diffusion Monte Carlo on cohesion (with LDA's fixed nodes) gives trigonal BaMg2P2 (space group P-3m1) a cohesive energy E_coh from diffusion quantum Monte Carlo of 3.45 eV atom⁻¹.